Computed values

Task: estimate the AMSET without the carriers' screening of phonons (r2SCAN's bands fitted to HSE06's, with spin-orbit coupling) result for zinc-blende aluminum antimonide (temperature: 600, bands: hse06, carriers: electrons, doping: 19).
Answer: n-type Seebeck coefficient S (10¹⁹ cm⁻³, 600 K, AMSET) -421 μV/K, maximum n-type power factor at 600 K (AMSET) 74.9 μW/(cm K²), maximum n-type power factor along the best axis at 600 K (AMSET) 74.9 μW/(cm K²), best-to-worst-axis S²σ ratio at 600 K from AMSET, at the electron concentration that maximizes the best-axis S²σ 1.0 and maximum figure of merit zT under electron doping at 600 K using an assumed lattice thermal conductivity 1.62

Q: What does AMSET without the carriers' screening of phonons (r2SCAN's bands fitted to HSE06's, with spin-orbit coupling) give for rhombohedral Li6BaBi2Te in R3m (temperature: 600, bands: hse06, carriers: electrons, doping: 19)?
A: The n-type Seebeck coefficient S (10¹⁹ cm⁻³, 600 K, AMSET) is -364 μV/K, the maximum n-type power factor at 600 K (AMSET) is 13.5 μW/(cm K²), the maximum n-type power factor along the best axis at 600 K (AMSET) is 19.8 μW/(cm K²), the best-to-worst-axis S²σ ratio at 600 K from AMSET, at the electron concentration that maximizes the best-axis S²σ is 13.2 and the maximum figure of merit zT under electron doping at 600 K using an assumed lattice thermal conductivity is 0.52.

Q: What does AMSET without the carriers' screening of phonons (r2SCAN's bands fitted to HSE06's, with spin-orbit coupling) give for orthorhombic Mg2SeS in Pna21 (temperature: 600, bands: hse06, carriers: electrons, doping: 19)?
A: The n-type Seebeck coefficient S (10¹⁹ cm⁻³, 600 K, AMSET) is -205 μV/K, the maximum n-type power factor at 600 K (AMSET) is 2.7 μW/(cm K²), the maximum n-type power factor along the best axis at 600 K (AMSET) is 2.8 μW/(cm K²), the best-to-worst-axis S²σ ratio at 600 K from AMSET, at the electron concentration that maximizes the best-axis S²σ is 1.1 and the maximum figure of merit zT under electron doping at 600 K using an assumed lattice thermal conductivity is 0.14.